CoGaAlS4 in #91 was studied in r2SCAN meta-GGA, where its valence-band hole effective mass within the ab plane equals 8.0 m0 and its effective hole mass along the crystallographic c axis equals 4.6 m0. Within r2SCAN meta-GGA, aluminium antimonide (AlSb) in #216 (+2% uniaxial strain along [110], other dimensions held) is found to have a min. optical phonon freq. at Γ (imag. as negative) of 305.7 cm^-1. Within Meep, on r2SCAN, TaIr3B4 in #176 is found to have a contrast of the reticle's dense line/space pattern of 97.0 % and a reticle-induced offset in best focus between two pitches of 5.4 nm. NaCl-type terbium monobismuthide was studied in r2SCAN+rVV10, where its ε2^inter(3 eV) equals 13 and its ε2^inter(5 eV) equals 9.1. Within r2SCAN meta-GGA, HfPt2Cu in #139 is found to have a min. optical phonon freq. at Γ (imag. as negative) of 114.2 cm^-1. Within r2SCAN+U shifted to the HSE06 gap, manganese orthostannate (Mn2SnO4) in #55 is found to have a n (E ∥ a, λ = 589 nm) of 2.06, a refractive index for 589 nm light polarised parallel to the b-axis of 2.04 and a refractive index at 589 nm for light polarized along c of 2.05. PtCu2Ga in P4/mmm was studied in r2SCAN meta-GGA (remark: doubtful: differences from other cells or methods may come from unequal k-meshes, smearings or other settings), where its min. optical phonon freq. at Γ (imag. as negative) equals 110.8 cm^-1. The (001) surface of Fe3Si4 in C2/m (13.3 Å film) was studied in DFT (PBEsol), where its surface energy equals 1.91 J/m^2.